Within PBE0, the Sc_Hf–Ti_Hf pair in monoclinic HfO2 is found to have a transition level above valence band (0/-1) of 0.91 eV, a transition level above valence band (-1/-2) of 4.41 eV and a transition level above valence band (-2/-3) of 5.87 eV. Within HSE, V_Ru in cubic RuSe2 (remark: further charges may be stable) is found to have a transition level above valence band (+3/+2) of 0.21 eV, a transition level below conduction band (+3/+2) of 1.05 eV, a transition level above valence band (+2/+1) of 0.42 eV, a transition level below conduction band (+2/+1) of 0.84 eV, a transition level above valence band (+1/0) of 0.66 eV and a transition level below conduction band (+1/0) of 0.60 eV. The Hf_Al–Zr_Al pair in AlN (aluminum nitride) was studied in HSE (remark: at or just beyond a band edge in HSE06), where its transition level above valence band (-1/-2) equals 5.60 eV and its transition level below conduction band (-1/-2) equals 0.00 eV. V_Cl in monoclinic DyMoO4Cl (C2/m, No. 12) was studied in HSE (remark: further charges may be stable; 4f levels left out), where its transition level above valence band (+1/0) equals 3.17 eV and its transition level below conduction band (+1/0) equals 0.63 eV. Within PBE0, the V_Ga–H_i pair in monoclinic InGaZnO4 (indium gallium zinc oxide) (P2/m, No. 10) (atomically ordered alloy) (remark: the host may rearrange around v_Ga–H_i(+1)) is found to have a transition level above valence band (+1/-2) of 1.67 eV. Within r2SCAN with HSE06 band edges, H_i in monoclinic SrYF5 (strontium yttrium fluoride) (C2/c, No. 15) is found to have a transition level above valence band (+1/-1) of 6.20 eV and a transition level below conduction band (+1/-1) of 3.28 eV. Cl_O in monoclinic LaV3O9 (lanthanum vanadium oxide) (P21/m, No. 11) (atomic position 2e: 0.07, 0.25, 0.35) was studied in HSE, where its transition level above valence band (+1/0) equals 2.40 eV and its transition level below conduction band (+1/0) equals 1.80 eV. Within PBE0, the Si_Sc–V_Sc pair in cubic Sc2O3 (Ia-3, No. 206) (remark: the host may rearrange around Si_Sc–v_Sc(+2); the host may rearrange around Si_Sc–v_Sc(+1)) is found to have a transition level above valence band (+2/+1) of 1.16 eV.